Calculated properties

Q: What does hybrid DFT (HSE06) give for AlSbO₃ (R3̄)?
A: The calculated band gap is 3.83 eV.

Task: estimate the hybrid DFT (HSE06) result for RbSc₅S₈ (C2/m).
Answer: calculated band gap 2.53 eV

Task: estimate the HISS result for Ti₃Mo₂ (R3̄m).
Answer: calculated band gap 0.00 eV

Task: estimate the hybrid DFT (HSE06) result for Al₄GeSiTe₂ (P3m1).
Answer: calculated band gap 0.45 eV